When Ho<sub>2</sub>CBi [P6<sub>3</sub>/mmc, #194] is calculated with r²SCAN, the volume of the conventional unit cell is 177.7 Å³, the number of atoms in the cell is 8 and the volume per atom is 22.21 Å³.

When dilithium molybdate (Li<sub>2</sub>MoO<sub>4</sub>) [Fd-3m, #227] is calculated with GGA-PBEsol, the unit cell volume (56 atoms) is 589.8 Å³.

We ran r²SCAN+U on CrTi2V2O8 [P1] and found that its volume of the unit cell (Z = 2) is 270.4 Å³.

When LiMgPdSn-type CrFeCoGe is calculated with GGA-PBEsol, the cell volume is 179.1 Å³ and the number of formula units Z is 4.